First-principles data

Crystal & Symmetry & Theory & Conventional cell volume [Å³] & Number of formula units Z \\
\hline
monoclinic MgCdTeSe & Cc & r²SCAN+D3(BJ)+SOC & 484.4 & 4 \\